Hg8S7Se (space group P3m1) | PET-MAD-S 1.6 (machine-learned potential) | formation energy: -0.23 eV per atom
tetragonal SnO$_2$(101) on top of rhombohedral Ba$_3$W$_2$O$_9$(11$\bar{2}$0) | r2SCAN+rVV10 | work of separation: 0.94 J/m² | shortest distance across: 2.19 Å | interface dipole: 2.91 eV
orthorhombic Bi$_4$PtRhBa$_2$ (space group Amm2) | r2SCAN+rVV10 | permittivity at 633 nm (ε1): -0.92 | permittivity at 633 nm (ε2): 14
cubic PbIn$_2$ (space group Fm$\bar{3}$m) | r²SCAN (remark: without LO-TO splitting) | highest zone-center phonon: 85 cm⁻¹
triclinic C$_{17}$H$_{15}$ClCuN$_2$O$_2$ (space group P$\bar{1}$) | r2SCAN+rVV10 | energy above hull: 193 meV/atom | cohesive energy: 5.08 eV/atom | density: 1.71 g/cm³
Ni2Au (space group I4/mmm) | HSE (remark: doubtful: it relaxed to a cell whose proportions differ from the given one's by over 8%) | formation energy: 0.05 eV per atom
tetragonal NiYBC (space group P4/nmm), holes | r2SCAN + SOC (remark: The undoped crystal's own electrons and holes change the coefficient by 10 μV/K or more up to 10²¹ per cm³ at 300 K, up to 10²¹ at 600 K and up to 10²¹ at 900 K, and the second set's often at heavier doping and lower temperature too. Those values, of which some even have their sign reversed, hang on the overlap, and on giving electrons and holes the same relaxation time. r2SCAN can close a real gap. HSE06 gives these bands no gap) | Seebeck coefficient at 600 K (doping 1e+18 per cm³): -9 μV/K | Seebeck coefficient at 600 K (doping 1e+19 per cm³): -9 μV/K | Seebeck coefficient at 600 K (doping 1e+20 per cm³): -9 μV/K | Seebeck coefficient at 600 K (doping 1e+21 per cm³): -9 μV/K
monoclinic SiPN$_3$ (space group Cc), T = 600 K | r²SCAN | frequency below which heat is carried in 100 nm grains (50%): 171 cm-1 | frequency below which heat is carried in 100 nm grains (90%): 373 cm-1
β-calcium tetraborate | r²SCAN | static dielectric constant: 11.3
rhombohedral In$_4$Tl$_3$NaI$_8$ (space group R$\bar{3}$m) | r2SCAN+rVV10 | volume: 40.5 Å³ per atom
CoSi(BO3)2 (space group R-3) | r2SCAN+U | rms displacement along one axis at 298 K (Co): 0.064 Å | rms displacement along one axis at 298 K (Si): 0.053 Å | rms displacement along one axis at 298 K (B): 0.060 Å | rms displacement along one axis at 298 K (O): 0.062 Å
rhombohedral Sc$_3$Tl$_2$NaF$_{12}$ (space group R$\bar{3}$m) | HSE | calculated least direct gap: 6.62 eV | calculated band gap with spin-orbit coupling: 6.30 eV | calculated least direct gap with spin-orbit coupling: 6.40 eV
rhombohedral Sr$_3$P$_2$O$_8$(0001) on top of cubic K$_2$Se(111) | r2SCAN+rVV10 | work of separation: 0.976 J/m² | shortest distance across: 2.75 Å | interface dipole: -0.214 eV
tetragonal BeZn$_4$S$_5$ (space group I$\bar{4}$m2), (100) facet, BeZn4S5-terminated, with BeZn4S5 beneath | r²SCAN | tensile surface stress averaged over directions: 0.3 N/m
monoclinic MnN$_2$H$_4$F$_2$ (space group C2/m) | r2SCAN+rVV10 | calculated band gap: 2.04 eV
trigonal ZnCoHf$_2$Ge$_2$ (space group P3m1) | r²SCAN (remark: doubtful) | phonon-limited resistivity at 300 K: 179.7 μΩ cm
tetragonal Ni$_2$CoMn (space group P4/mmm) | r²SCAN | states at the Fermi level per eV per atom of its element (Mn 3d): 0.21 | states at the Fermi level per eV per atom of its element (Co 3d): 0.58 | states at the Fermi level per eV per atom of its element (Ni 3d): 0.40
tetragonal Ru$_4$Ti$_3$ (space group I4/mmm) | BEEF-vdW | density of states within about 0.2 eV of the Fermi level: 1.127 states/eV per atom
orthorhombic AlCr$_5$Nb$_6$ (space group Immm) | r²SCAN | plasma frequency: 4.02 eV | rms Fermi velocity: 3.47 ×10⁵ m/s | resistivity times mean free path: 11.4 ×10⁻¹⁶ Ω m² | lowest plasma frequency: 3.73 eV | highest plasma frequency: 4.48 eV | resistivity times mean free path along best axis: 9.45 ×10⁻¹⁶ Ω m²
hexagonal Al$_3$CoHf$_3$Ge$_2$ (space group P$\bar{6}$2m) | r²SCAN | log moment slope with log volume: 1.20 | hydrostatic bulk modulus: 136 GPa
wolframite-type nickel molybdate, biaxial ε$_∥$ = -1%, (001) plane | r²SCAN (remark: not the ground state) | lowest optical phonon at the zone centre (negative if imaginary): 108.5 cm⁻¹
triclinic WSr$_2$K$_3$O$_6$ (space group P$\bar{1}$) | r2SCAN+U | electron density of states mass: 0.83 m_e | effective density of conduction states at 300 K: 1.9e+19 per cm³ | distance to the next conduction band of its spin: 0.35 eV | distance to the conduction bottom of the other spin: 0.23 eV | hole mass: 28 m_e | hole density of states mass: 15 m_e
trigonal SiBiTe$_3$ (space group P$\bar{3}$1m) | DFT-LDA | hole mass (harmonic mean over directions): 0.209 m_e | shear modulus (Hill average): 14.53 GPa | Young's modulus (Hill average): 36.97 GPa | elastic constant C11: 63.28 GPa | elastic constant C12: 21.74 GPa | elastic constant C13: 15.47 GPa
double perovskite CrAgCs$_2$Br$_6$ | r2SCAN+U+rVV10 | mean field temperature: 23 K | Curie Weiss temperature: -68 K | magnon bandwidth: 7.8 meV | fastest magnon speed: 6.3 km/s